RuCoSi2 (P4/mmm) was studied in PET-MAD-S 1.6 (machine-learned potential), where its cell volume V equals 45.61 Å³, its number of atoms in the cell equals 4 and its volume per atom equals 11.40 Å³.
Within DFT-r2SCAN, Cr3Ni3Pd (Pbcm) is found to have a unit cell volume of 684.3 Å³ and a number of formula units Z of 8.
Within DFT-r2SCAN, GeTe (P63/mmc) is found to have a volume of the unit cell (Z = 2) of 109.1 Å³.
Within DFT-r2SCAN, ScAlO3 (R3m) is found to have a unit cell volume (hexagonal axes, 15 atoms) of 155.5 Å³.
Ba2MgTe2I2 (I4/mmm) was studied in SevenNet-0 (machine-learned potential), where its cell volume V (14 atoms) equals 569.5 Å³ and its volume per atom equals 40.68 Å³.
1T-CrTe2 was studied in vdW-DF-cx, where its cell volume V equals 74.04 Å³ and its number of atoms in the cell equals 3.
CrV2CN2 (I4/mmm) was studied in DFT-r2SCAN (remark: not the ground state; doubtful), where its unit cell volume equals 107.1 Å³ and its number of atoms in the cell equals 12.
Within rVV10, NiSe2 (Pa-3) is found to have a conventional cell volume (Z = 4) of 218.0 Å³.
Mg2Pt4Si (P4/mmm) was studied in DFT-r2SCAN, where its unit cell volume equals 108.6 Å³ and its number of atoms in the cell equals 7.
Within DFT-HSE06, IrSiGe (Pmn21) is found to have a unit cell volume of 96.89 Å³ and a number of atoms in the cell of 6.
Ga2SbP3 (I-4m2) was studied in PET-OMat-S (machine-learned potential), where its unit cell volume equals 287.2 Å³ and its number of atoms in the cell equals 12.
La2Zn5Al3 (P-4m2) was studied in HISS+SOC, where its cell volume V (Z = 1) equals 201.6 Å³ and its volume per atom equals 20.16 Å³.
open-framework Si (Si24) was studied in DFT-PBEsol, where its unit cell volume (24 atoms) equals 518.0 Å³.
Within r2SCAN+rVV10, Ba2OTe (P4/nmm) is found to have a unit cell volume of 253.7 Å³, a number of atoms in the cell of 8 and a volume per atom of 31.71 Å³.
Within DFT-r2SCAN, In6NP5 (Pmm2) is found to have a conventional cell volume of 285.5 Å³ and a number of formula units Z of 1.
BaAgCl6 (R-3m) was studied in DFT-r2SCAN, where its unit-cell volume (hexagonal axes) equals 628.6 Å³ and its number of atoms in the cell equals 24.
LaCo4Ni (P-6m2) was studied in DFT-r2SCAN, where its cell volume (6 atoms) equals 87.06 Å³.
Within r2SCAN+rVV10, LiCaAs (Pnma) is found to have a unit cell volume of 242.6 Å³ and a number of atoms in the cell of 12.
Within r2SCAN+rVV10, Zn4Sb7AsO16 (Pm) is found to have a conventional cell volume (Z = 1) of 420.0 Å³ and a volume per atom of 15.00 Å³.
CaSiF6 (R-3) was studied in DFT-r2SCAN, where its unit cell volume (hexagonal axes) equals 324.5 Å³ and its number of formula units Z equals 3.
Nb5C4N (P3m1) was studied in DFT-r2SCAN, where its unit cell volume (10 atoms) equals 111.5 Å³ and its volume per atom equals 11.15 Å³.
Within DFT-PBEsol, TiSiO4 (F-43m) is found to have a unit cell volume (24 atoms) of 494.5 Å³ and a volume per atom of 20.61 Å³.
Within DFT-r2SCAN, CaAlTaO5 (P21/c) is found to have a volume of the unit cell of 402.9 Å³ and a number of formula units Z of 4.
LiNbOsSn (F-43m) was studied in DFT-r2SCAN, where its unit cell volume (16 atoms) equals 253.7 Å³ and its volume per atom equals 15.86 Å³.
Pd8Ge (I4/mmm) was studied in mBEEF, where its unit cell volume equals 262.2 Å³ and its number of formula units Z equals 2.
CsHg2F3 (P-6m2) was studied in r2SCAN+rVV10, where its volume of the unit cell equals 129.4 Å³ and its number of atoms in the cell equals 6.
MnPtNi2 (P4/mmm) was studied in DFT-r2SCAN, where its conventional cell volume (4 atoms) equals 50.20 Å³ and its volume per atom equals 12.55 Å³.
Within DFT-PBE, IrCuAl2 (P3m1) is found to have a conventional cell volume of 58.22 Å³ and a number of formula units Z of 1.
LaYGa2O6 (P4/mmm) was studied in DFT-PBE, where its cell volume V (Z = 1) equals 116.5 Å³.
Within SevenNet-0 (machine-learned potential), In4GaAs4Bi (R3m) is found to have a volume of the unit cell (hexagonal axes) of 910.6 Å³ and a number of formula units Z of 3.
Mg2Cd2SSeTe2 (Pmm2) was studied in DFT (LDA), where its unit cell volume equals 231.3 Å³, its number of atoms in the cell equals 8 and its volume per atom equals 28.91 Å³.
Within r2SCAN+D3, La3SbO4Cl4 (P4mm) is found to have a cell volume (12 atoms) of 227.0 Å³.